Calculated properties

According to DFT (r2SCAN), Al₅Mn₃(101) surface [I4/mmm] (terminated by a half layer of Al over Al and Mn) has an isotropic surface stress f (tensile positive) of 1.6 N/m.
According to r²SCAN+rVV10, Rb₄P₂₁I(010) surface [Cmcm] (terminated by a half layer of Rb over P) has an isotropic surface stress f (tensile positive) of 0.0 N/m.
At the DFT (r2SCAN) level, IrMnTiGe(110) surface [F4̄3m] (terminated by IrMnTiGe over IrMnTiGe) shows an isotropic surface stress f (tensile positive) of 3.7 N/m.
According to DFT (r2SCAN), WTa(100) surface [Pm3̄m] (terminated by a half layer of Ta over W) has an isotropic surface stress f (tensile positive) of 2.7 N/m.
At the r²SCAN+rVV10 level, Cs(C₂HO₄)(C₂H₂O₄)·2H₂O(101̄) surface [P1̄] (terminated by a half layer of H over O, a half layer of H and Cs) shows an isotropic surface stress f (tensile positive) of 0.0 N/m.
According to DFT (r2SCAN), the (110) surface of Ag3(NO3)2(N3) [Cmc21] (ending in O over O, N (out of AgNO), AgO (out of AgNO) and AgNO2) has an isotropic surface stress f (tensile positive) of -0.2 N/m.
At the DFT (r2SCAN) level, the (10-10) surface of Sc3PtAl3Ge2 [P-62m] (ending in Sc over Ge) shows an isotropic surface stress f (tensile positive) of 1.5 N/m.
At the r²SCAN+U level, BaCaVO₉P₂(100) surface [P2₁/c] (terminated by a half layer of O over a half layer of O and O) shows an isotropic surface stress f (tensile positive) of 0.7 N/m.